* Pb3GeTe4 [I-43m]: r²SCAN+rVV10 cell volume V (Z = 8) 2145 Å³
* SnSrNa2Br6 [R3]: r²SCAN+rVV10+SOC cell volume V (hexagonal axes) 969.1 Å³, number of atoms in the cell 30
* HgPbBaO2I2 [Cm]: MACE-MPA-0+D3(BJ) (machine-learned potential) unit cell volume (14 atoms) 386.7 Å³
* Cd4S2SeTe [Pmm2]: rev-vdW-DF2 cell volume V 198.6 Å³, number of atoms in the cell 8
* PtRu3 [Pm-3m]: PET-OMAD-S (machine-learned potential) volume of the conventional unit cell 54.82 Å³, number of atoms in the cell 4
* SbCl2F [P21/c]: r²SCAN unit-cell volume (Z = 4) 420.6 Å³, volume per atom 26.29 Å³
* Cu2SiSe3 [Imm2]: r²SCAN+D3(BJ)-ATM unit cell volume (12 atoms) 245.3 Å³, volume per atom 20.44 Å³
* Na3KI4 [Cmmm]: r²SCAN-L cell volume V 571.5 Å³, number of formula units Z 2, volume per atom 35.72 Å³